Simulation summary

Crystal; Functional; Volume of the unit cell (Z = 1) [Å³]; Volume per atom [Å³]
L12 NbRh3; r²SCAN; 57.80; 14.45